Computed values

With r2SCAN, we obtain for monoclinic Br1 O4 Tc1 Y1 in C2/m, No. 12 a cell volume V of 490.8 Å³ and a number of atoms in the cell of 28.
Calculations on V3Cr3W2 in R-3m with PBEsol yield a unit cell volume (hexagonal axes) of 313.4 Å³ and a number of atoms in the cell of 24.
With r2SCAN, we obtain for rhombohedral Li1 O2 Sc1 in R-3m, No. 166 a unit-cell volume (hexagonal axes, Z = 3) of 121.3 Å³.
With rigid-ion Morse (force field), we obtain for trigonal Ca1 O8 Sc4 Sr1 in P-31m, No. 162 a cell volume V of 242.5 Å³ and a number of formula units Z of 1.
With PET-OMat-S (machine-learned potential), we obtain for monoclinic Ir1 Se1 Sn1 in P21/c, No. 14 a unit cell volume of 250.3 Å³ and a number of atoms in the cell of 12.
Calculations on CoPdSbAs in Pmm2 with SevenNet-l3i5 (machine-learned potential) yield a volume of the conventional unit cell of 138.7 Å³ and a number of formula units Z of 2.
Calculations on monoclinic Ba1 O6 Pb1 Zr2 in Pm, No. 6 with LDA yield a cell volume V (Z = 1) of 143.1 Å³.
With r2SCAN+rVV10, we obtain for orthorhombic Al1 Ba3 P3 in Cmce, No. 64 a unit-cell volume of 1694 Å³, a number of atoms in the cell of 56 and a volume per atom of 30.25 Å³.
With r2SCAN, we obtain for monoclinic As1 Cu1 Fe1 O5 in C2/c, No. 15 a conventional cell volume (Z = 4) of 367.0 Å³.
With MACE-MPA-0 (machine-learned potential), we obtain for orthorhombic Cd1 Cu2 Se2 Si1 Te2 in Fmm2, No. 42 a cell volume V (Z = 4) of 833.3 Å³.
With MACE-MPA-0 (machine-learned potential), we obtain for tetragonal Ca1 Co1 Sn1 in P4/nmm, No. 129 a unit cell volume of 134.6 Å³ and a number of atoms in the cell of 6.
With BLYP+D3(BJ), we obtain for rhombohedral Ag1 Al4 Au3 O8 in R-3m, No. 166 a unit-cell volume (hexagonal axes, 48 atoms) of 546.3 Å³ and a volume per atom of 11.38 Å³.
With r2SCAN, we obtain for cubic O6 Rb2 Sb1 Ta1 in Fm-3m, No. 225 a cell volume (40 atoms) of 520.4 Å³.
Calculations on trigonal F6 Gd1 Mn1 Na1 in P3, No. 143 with PBE yield a unit cell volume of 113.3 Å³, a number of formula units Z of 1 and a volume per atom of 12.59 Å³.
With r2SCAN, we obtain for rhombohedral S6 Se1 Sn7 in R-3, No. 148 a conventional cell volume (hexagonal axes) of 1045 Å³ and a number of atoms in the cell of 42.
Calculations on tetragonal Co1 Cu1 Sn4 in P4/mmm, No. 123 with PBEsol yield a cell volume (6 atoms) of 121.5 Å³.